Calculations on a-Se63As32In5 with r2SCAN+rVV10 (remark: a learned potential made the glass) yield a vibrational entropy (300 K) of 5.09 k_B per atom and a ZPVE of 25.4 meV per atom. Calculations on a-Ta2O5–ZrO2 (43.9 mol% Ta2O5, 56.1 mol% ZrO2) with r2SCAN+rVV10 (remark: a learned potential made the glass) yield a vibrational entropy (300 K) of 2.39 k_B per atom and a ZPVE of 70.6 meV per atom. Calculations on Fe65P18Zr12Co5 metallic glass with r2SCAN meta-GGA (remark: a learned potential made the glass) yield a vibrational entropy (300 K) of 3.51 k_B per atom and a ZPVE of 38.5 meV per atom. Calculations on Fe62B17Co14Ni7 metallic glass with r2SCAN meta-GGA (remark: a learned potential made the glass) yield a vibrational entropy (300 K) of 3.10 k_B per atom and a ZPVE of 46.3 meV per atom. With r2SCAN+rVV10, we obtain for amorphous Si56Zr23B21 oxynitride with 40% N (remark: a learned potential made the glass) a vibrational entropy (300 K) of 1.61 k_B per atom and a ZPVE of 104 meV per atom. With r2SCAN+rVV10, we obtain for a-Si0.92B0.08O0.11N1.24 (remark: a learned potential made the glass) a vibrational entropy (300 K) of 1.173 k_B per atom and a ZPVE of 114 meV per atom. With r2SCAN+rVV10, we obtain for a-SnO2–In2O3–MgO (59 mol% SnO2, 20.5 mol% In2O3, 20.5 mol% MgO) (remark: a learned potential made the glass) a vibrational entropy (300 K) of 2.43 k_B per atom and a ZPVE of 66.4 meV per atom. Calculations on a-Al2O3–SiO2–CaO (55 mol% Al2O3, 23.3 mol% SiO2, 21.7 mol% CaO) with r2SCAN+rVV10 (remark: a learned potential made the glass) yield a vibrational entropy (300 K) of 1.73 k_B per atom and a ZPVE of 90.0 meV per atom. Calculations on a-C78Si22 (mass density 2.014 g cm⁻³) with r2SCAN+rVV10 (remark: a learned potential made the glass) yield a vibrational entropy (300 K) of 1.143 k_B per atom and a ZPVE of 131 meV per atom. With r2SCAN+rVV10, we obtain for amorphous Si56Zr23B21 oxide (remark: a learned potential made the glass) a vibrational entropy (300 K) of 1.85 k_B per atom and a ZPVE of 100 meV per atom. With r2SCAN+rVV10, we obtain for a-B11H16Si73 (mass density 2.262 g cm⁻³) (remark: a learned potential made the glass) a vibrational entropy (300 K) of 2.07 k_B per atom and a ZPVE of 90.2 meV per atom. Calculations on a-Al2O3–HfO2–Sc2O3 (38.8 mol% Al2O3, 45 mol% HfO2, 16.3 mol% Sc2O3) with r2SCAN+rVV10 (remark: a learned potential made the glass) yield a vibrational entropy (300 K) of 1.96 k_B per atom and a ZPVE of 79.2 meV per atom.